Task: estimate the r2SCAN result for a magnesium-on-indium substitution adjacent to a nitrogen-on-phosphorus substitution (MgIn–NP) in InP.
Answer: pair binding energy for Mg$_{\mathrm{In}}^{-}$ + N$_{\mathrm{P}}^{0}$ ⇌ (Mg$_{\mathrm{In}}$–N$_{\mathrm{P}}$)$^{-}$ (energy cost of separating the pair) 0.37 eV

Task: estimate the r2SCAN result for orthorhombic Sc$_2$CuSb (space group #38).
Answer: unscreened intraband plasma energy 3.05 eV, unscreened plasma energy (minimum over polarisation directions) 2.53 eV, position of the lowest plasmon resonance 14.68 eV, absorptance averaged over the solar spectrum in the opaque limit 54 %, T$_{vis}$ of a 10 nm film 30 % and spectral width of the hyperbolic regime 0.00 eV

Task: estimate the r2SCAN result for Y2Fe2Co15 (space group R-3m).
Answer: D(E$_F$) 0.66 per eV per atom

Task: estimate the r2SCAN result for cubic NiCo$_5$S$_8$ (space group #216) (for T = 600 K).
Answer: cubic anharmonic force as a percentage of the harmonic force at classical thermal displacements 24, percentage contribution of four-phonon processes to the scattering of heat-carrying phonons 6 and percentage of κ$_{lat}$ carried by phonon coherences 4

Task: estimate the r2SCAN+U result for Bi2FeSbO8 (space group Cmmm).
Answer: ρλ figure of merit along the worst transport axis 60.3 ×10⁻¹⁶ Ω m² and current spin polarization 17 %

Task: estimate the r2SCAN result for Ca2Ag4Ga5 (space group Immm).
Answer: imaginary part of the interband dielectric function at 3 eV 10 and imaginary part of the interband dielectric function at 5 eV 4.8

Q: What does r2SCAN give for orthorhombic Co$_5$Pb (space group #65) (NSP calculation)?
A: The electronic DOS in a window of about ±0.4 eV centered on the Fermi energy is 1.887 states/eV per atom and the relative energy (reference: run with ferromagnetic initial moments) is 433.6 meV per Co atom.

Task: estimate the LDA result for rhombohedral BeCd$_2$ZnS$_4$ (space group #160).
Answer: theoretical direct band gap 1.317 eV

Task: estimate the GFN1-xTB (tight binding) result for Ge6SiC (space group R3m).
Answer: theoretical energy gap 0.00 eV

Q: What does r2SCAN give for α-AgSbS$_2$ (space group #15) (for T = 300 K)?
A: The cubic anharmonic force as a percentage of the harmonic force at classical thermal displacements is 22, the percentage contribution of four-phonon processes to the scattering of heat-carrying phonons is 22 and the percentage of κ$_{lat}$ carried by phonon coherences is 22.

Task: estimate the HSE06 result for C17H14ClN3O4 (space group C2/c).
Answer: theoretical minimum direct band gap 3.75 eV and bandgap calculated with spin–orbit coupling (SOC) 3.75 eV

Task: estimate the r2SCAN+rVV10 result for Cs(110) [Im$\bar{3}$m]/HfMo$_2$(110) [Fd$\bar{3}$m].
Answer: work of separation 0.959 J m⁻², shortest film–substrate distance 3.67 Å and ΔΦ (Cs relative to HfMo$_2$) -2.02 eV

Task: estimate the HSE06 + spin-orbit coupling result for hole carriers in monoclinic Mg(HSeO$_3$)$_2$ (space group #14) (remark: The holes are so heavy that they may hop rather than move in bands, which the calculation assumes).
Answer: maximum power factor divided by relaxation time at 300 K 9.8 ×10¹⁰ W/(m K² s), maximum power factor divided by relaxation time at 600 K 9.1 ×10¹⁰ W/(m K² s) and maximum power factor divided by relaxation time at 900 K 7.7 ×10¹⁰ W/(m K² s)

Q: What does r2SCAN+rVV10 give for Ba$_3$SiO$_5$(112) [I4/mcm]/CaPtO$_3$(110) [Cmcm]?
A: The shortest film–substrate distance is 2.28 Å and the dipole-induced potential shift at the interface is -2.77 eV.

Q: What does r2SCAN+rVV10 give for the (1 0 $\bar{3}$) monoclinic C$_9$H$_4$FeN$_2$O$_4$ surface (space group #14) (outermost layer O (out of ON), subsurface H, C (out of FeC$_2$ON), half a plane of C$_4$O$_2$H$_2$, FeCON (out of FeC$_2$ON), C$_2$OH, ON, C$_6$H$_2$, N (out of ON) and C$_2$OH)?
A: The outward relaxation of surface O atoms relative to the slab center is -0.06 Å.

Task: estimate the r2SCAN + spin-orbit coupling result for NbCl4 (space group C2/m) (remark: The undoped crystal's own electrons and holes change the coefficient by 10 μV/K or more up to 10¹⁹ per cm³ at 900 K, and the second set's often at heavier doping and lower temperature too. Those values, of which some even have their sign reversed, hang on the gap, and on giving electrons and holes the same relaxation time. r2SCAN usually makes a gap too narrow. HSE06 gives these bands a gap of 2.02 eV; The holes are so heavy that they may hop rather than move in bands, which the calculation assumes).
Answer: Seebeck coefficient α (undoped, direction of maximum σ, T = 900 K) -757 uV/K, thermopower S at 900 K (undoped, direction of second-highest electrical conductivity) -633 uV/K and 900 K undoped thermopower along the axis of third-highest σ -727 uV/K